{"formula": "Ni2CdCl6", "sg": "#162", "xc": "r²SCAN+U+rVV10", "energy above the ground-state hull [meV atom⁻¹]": 18, "density ρ [g/cc]": 3.77}
{"formula": "Zn2TlRb3F8", "sg": "#164", "xc": "r2SCAN meta-GGA", "energy above the ground-state hull [meV atom⁻¹]": 114, "cohesive energy [eV atom⁻¹]": 3.61, "density ρ [g/cc]": 4.39, "ΔH_f (incl. SOC) [eV atom⁻¹]": -2.575}
{"formula": "NbFeNi2O6", "sg": "#146", "xc": "r²SCAN+U", "energy above the ground-state hull [meV atom⁻¹]": 39, "density ρ [g/cc]": 5.75}
{"formula": "CaMn2Sb2", "sg": "P-3m1", "xc": "r²SCAN+rVV10", "energy above the ground-state hull [meV atom⁻¹]": 0.0, "cohesive energy [eV atom⁻¹]": 3.57, "density ρ [g/cc]": 5.03, "ΔH_f (incl. SOC) [eV atom⁻¹]": -0.623}
{"formula": "Sn6SiO8", "sg": "#216", "xc": "r2SCAN meta-GGA", "energy above the ground-state hull [meV atom⁻¹]": 54, "cohesive energy [eV atom⁻¹]": 4.80, "density ρ [g/cc]": 5.19, "ΔH_f (incl. SOC) [eV atom⁻¹]": -1.662}
{"formula": "NaMo2O13P3", "sg": "#2", "xc": "r²SCAN+U", "energy above the ground-state hull [meV atom⁻¹]": 6, "density ρ [g/cc]": 3.37}
{"formula": "Au2Ca6N3Cl", "sg": "#164", "xc": "r2SCAN meta-GGA", "energy above the ground-state hull [meV atom⁻¹]": 12, "cohesive energy [eV atom⁻¹]": 4.13, "density ρ [g/cc]": 4.99, "ΔH_f (incl. SOC) [eV atom⁻¹]": -1.193}
{"formula": "MnAgTlBr4", "sg": "#11", "xc": "r²SCAN+U+rVV10", "energy above the ground-state hull [meV atom⁻¹]": 71, "density ρ [g/cc]": 5.51, "ΔH_f (incl. SOC) [eV atom⁻¹]": -0.852}
{"formula": "Li2CaPuS4", "sg": "I-4m2", "xc": "r2SCAN meta-GGA", "energy above the ground-state hull [meV atom⁻¹]": 30, "cohesive energy [eV atom⁻¹]": 4.38, "density ρ [g/cc]": 4.23, "ΔH_f (incl. SOC) [eV atom⁻¹]": -1.852}
{"formula": "V6O11F", "sg": "Pm", "xc": "r²SCAN+U", "energy above the ground-state hull [meV atom⁻¹]": 14, "density ρ [g/cc]": 4.61}
{"formula": "UCdBr6", "sg": "#12", "xc": "r²SCAN+rVV10", "energy above the ground-state hull [meV atom⁻¹]": 58, "cohesive energy [eV atom⁻¹]": 3.37, "density ρ [g/cc]": 5.11}
{"formula": "Cs5Rb3Br8", "sg": "R-3m", "xc": "r²SCAN+rVV10", "energy above the ground-state hull [meV atom⁻¹]": 32, "cohesive energy [eV atom⁻¹]": 3.14, "density ρ [g/cc]": 3.64}
{"formula": "MoW7Se16", "sg": "#187", "xc": "r²SCAN+rVV10", "energy above the ground-state hull [meV atom⁻¹]": 0.0, "cohesive energy [eV atom⁻¹]": 5.13, "density ρ [g/cc]": 8.86, "ΔH_f (incl. SOC) [eV atom⁻¹]": -0.611}
{"formula": "PuY3Rb4Te8", "sg": "#166", "xc": "r²SCAN+rVV10", "energy above the ground-state hull [meV atom⁻¹]": 0.0, "cohesive energy [eV atom⁻¹]": 4.11, "density ρ [g/cc]": 5.22, "ΔH_f (incl. SOC) [eV atom⁻¹]": -1.595}
{"formula": "DyScO2Se", "sg": "P21/m", "xc": "r2SCAN meta-GGA", "remark": "4f levels left out", "energy above the ground-state hull [meV atom⁻¹]": 0.0, "density ρ [g/cc]": 6.18}
{"formula": "C17H15N3S2", "sg": "P-1", "xc": "r²SCAN+rVV10", "energy above the ground-state hull [meV atom⁻¹]": 219, "cohesive energy [eV atom⁻¹]": 5.02, "density ρ [g/cc]": 1.47}
{"formula": "C13H8Br3NO", "sg": "#2", "xc": "r²SCAN+rVV10", "energy above the ground-state hull [meV atom⁻¹]": 293, "cohesive energy [eV atom⁻¹]": 5.06, "density ρ [g/cc]": 2.29}
{"formula": "Ca2YTcO6", "sg": "P21/c", "xc": "r2SCAN meta-GGA", "energy above the ground-state hull [meV atom⁻¹]": 25, "cohesive energy [eV atom⁻¹]": 6.03, "density ρ [g/cc]": 4.71}
{"formula": "C22H32N2NiO10", "sg": "P1", "xc": "r²SCAN+rVV10", "energy above the ground-state hull [meV atom⁻¹]": 144, "cohesive energy [eV atom⁻¹]": 4.70, "density ρ [g/cc]": 1.63}
{"formula": "C6H14N8O4", "sg": "#14", "xc": "r²SCAN+rVV10", "energy above the ground-state hull [meV atom⁻¹]": 181, "cohesive energy [eV atom⁻¹]": 4.38, "density ρ [g/cc]": 1.62}
{"formula": "KRbCsH3", "sg": "#11", "xc": "r²SCAN+rVV10", "energy above the ground-state hull [meV atom⁻¹]": 21, "cohesive energy [eV atom⁻¹]": 1.86, "density ρ [g/cc]": 2.71}
{"formula": "GaBrF", "sg": "#2", "xc": "r²SCAN+rVV10", "energy above the ground-state hull [meV atom⁻¹]": 61, "cohesive energy [eV atom⁻¹]": 3.47, "density ρ [g/cc]": 4.38}
{"formula": "ZrH2I2Br2", "sg": "#12", "xc": "r²SCAN+rVV10", "energy above the ground-state hull [meV atom⁻¹]": 47, "cohesive energy [eV atom⁻¹]": 3.26, "density ρ [g/cc]": 4.23, "ΔH_f (incl. SOC) [eV atom⁻¹]": -0.891}
{"formula": "NaTlCl4", "sg": "I41/a", "xc": "r²SCAN+rVV10", "energy above the ground-state hull [meV atom⁻¹]": 10, "cohesive energy [eV atom⁻¹]": 2.79, "density ρ [g/cc]": 3.95, "ΔH_f (incl. SOC) [eV atom⁻¹]": -1.321}